Simulation summary

MgRh4Al3 (space group P4/mmm) / r²SCAN / K0 192 GPa
CdLuAsS (space group R3m), on the lattice of CdInAsS / r²SCAN / minimum optical phonon frequency ω_min at the Γ point (imaginary modes negative) 23.93 1/cm
gallium phosphide (100) deposited on aluminum phosphide (100), fit 2 / r2SCAN+rVV10 / smallest atom-to-atom distance between the two slabs 2.36 angstrom / interface dipole energy 0.00 eV
Hf7ZrO16 (space group P1) / HSE06 / calculated Eg^SOC 5.88 eV
La5AsTe4 (space group I4/mmm) / r²SCAN / energy of the highest-frequency phonon mode 22 meV
Zn2Fe(PO4)2·4H2O (space group P21/c) / r2SCAN+U / stiffness matrix element C11 88.5 GPa / stiffness matrix element C12 37.0 GPa / stiffness matrix element C13 36.8 GPa / stiffness matrix element C22 101 GPa / stiffness matrix element C23 42.3 GPa / stiffness matrix element C33 94.3 GPa
Na2TlGa3I6 (space group C2/m) / r2SCAN+rVV10 / volume per atom 35.5 A^3/atom
brannerite-type CdV2O6, v_O, site 4i at 0.33 0 0.87 / r2SCAN with HSE06 band edges (remark: further charges may be stable) / trap level Et − Ev (2+/+) 2.21 eV / trap depth Ec − Et (2+/+) 1.48 eV
CsTaB2O6 (space group Pmn2_1), H_i, in the growth that favours it most / r2SCAN with HSE06 band edges / ΔHf (EF = E_VBM + Eg/2) -0.06 eV
CrPoBr (space group P3m1) / r2SCAN+rVV10 / monolayer total magnetic moment 3 μB per formula unit / monolayer thickness excluding van der Waals radii 3.14 angstrom / layer strain upon isolation from the bulk -0.2 % / repeat distance per layer in the bulk 6.53 angstrom / closest interlayer contact distance 4.05 angstrom
lanthanum monosulfide deposited on 3C-SiC(001) / r²SCAN / interface energy E_int 1.97 J/m²
V4Cr2Al3C3 (space group C2/c) / r²SCAN / max. atomic-sphere spin moment ms 1.46 Bohr magnetons / min E(other magnetic orders) − min E(altermagnetic orders) -120 meV per magnetic atom
Al2TeSe2 (space group I4_1md), at 600 K / r2SCAN+rVV10 / lattice component of thermal conductivity (κl) 1.8 W/(m K) / isotopically pure κph 1.8 W/(m K) / lattice thermal conductivity κL for 100 nm grains 1.1 W/(m K) / lattice thermal diffusivity 1.2 mm²/s / constant-volume volumetric heat capacity ρc_v 1.43 MJ/(m³ K) / heat-capacity-weighted mean anharmonic linewidth relative to frequency (%) 2.6
Li2AcRhH8 (space group P-3m1) / r²SCAN / calculated VBM–CBM gap 2.36 eV
K4Re2OCl10 (space group I4/mmm) / r2SCAN+rVV10 and HSE06 / static εr 6.7
Sc2Hf2O7 (space group C2/m) / DSH / calculated direct band gap 7.549 eV
Sr2PtPd3 (space group R-3m), Ni substituting for Pt, 1 in 4 / HISS / density of states N(E) averaged over approximately EF ± 0.4 eV 0.242 states/eV per atom
BaAu4In2Ga (space group R-3m) / r²SCAN / volume per atom 23.3 A^3/atom
niobium deposited on Ga2AsSb(001) / r²SCAN / interface energy E_int 0.314 J/m²
Y3InO6 (space group R-3), at 600 K / r²SCAN / κ_lat (a axis) 6.1 W/(m K) / lattice thermal conductivity along [010] 6.1 W/(m K) / c-axis phonon thermal conductivity kph 5.6 W/(m K)
Sc2InB2 (space group Cmmm) / r²SCAN / K0 114 GPa
Ti6FeSn2 (space group P-62m) / r²SCAN / Ti 3d electron count per atom (filled states) 2.9 / Ti 3d-band center vs. EF (occupied states) -1.37 eV / Fe 3d electron count per atom (filled states) 6.9 / Fe 3d-band center vs. EF (occupied states) -2.10 eV / Sn 5s electron count per atom (filled states) 1.4 / Sn 5s-band center vs. EF (occupied states) -8.02 eV
LaPd5 (space group F-43m) / HSE06 / enthalpy of formation -0.65 eV atom⁻¹
VAs (space group Cmcm) / r²SCAN / magnetic moment 0.00 μB/atom
Sr2Cu2TeSF2 (space group P4mm) / r²SCAN / splitting of the top two valence bands 0.00 eV
YCuS2 (space group Pnma), Zr on Y's site / r2SCAN with HSE06 band edges / ZPL (h⁺ capture at q = 0) 1.86 eV / Franck–Condon relaxation energy on hole trapping by the 0 charge state 0.26 eV / avg. phonon energy (h⁺ capture at q = 0) 33 meV / lower bound on the HR factor for hole capture at charge 0 7.8 / classical activation barrier to radiationless hole capture at a centre of charge 0 2.46 eV / peak emission energy Eem for hole capture at charge 0 (if radiative) 1.60 eV
P-3m1 PtS2(0001) on R-3m GeSb2Te4(0001) / r2SCAN+rVV10 / work of separation (WoS) 0.285 J/m² / shortest nearest-neighbour distance across the interface 3.42 angstrom / interface dipole potential 0.524 eV
MgHgS2 (space group R3m), at 300 K / r²SCAN / median vg (heat carriers, lowest-κ direction) 1.5 km s⁻¹ / median lifetime of heat-carrying phonons along the direction of lowest thermal conductivity 60 ps
LaAsO4 (space group I4_1/a), V_O, in the growth that favours it most / r2SCAN with HSE06 band edges (remark: further charges may be stable) / ΔHf (EF = E_VBM + Eg/2) 0.67 eV
BaGeTeO6 (space group P-6c2), Al_Ge / r2SCAN with HSE06 band edges (remark: further charges may be stable) / number of unpaired electrons in the 0 charge state 1 / number of unpaired electrons in the -1 charge state 0.00
SrSnS2 (space group P2_1/c) / r2SCAN+rVV10 / E_hull 0.0 meV/atom / cohesive energy 4.40 eV atom⁻¹ / density ρ 4.32 g/cc / DFT+SOC formation energy -1.508 eV atom⁻¹
Sr2Pd (space group Pnma) / r²SCAN / stiffness matrix element C44 14.1 GPa / stiffness matrix element C55 7.0 GPa / stiffness matrix element C66 18.8 GPa